Computed values

PbSe in P63mc
functional: HSE06+SOC
undoped a-axis Seebeck coefficient at 300 K: 75 uV/K
undoped a-axis Seebeck coefficient at 600 K: -13 uV/K
undoped a-axis Seebeck coefficient at 900 K: -43 uV/K
undoped c-axis Seebeck coefficient at 300 K: 37 uV/K
undoped c-axis Seebeck coefficient at 600 K: -24 uV/K
undoped c-axis Seebeck coefficient at 900 K: -30 uV/K

amorphous Nb0.8Si0.2O2.4 on 4H-SiC
functional: dielectric-dependent PBE0
remark: a learned potential made the glass
calculated band-gap energy of the gate insulator: 5.70 eV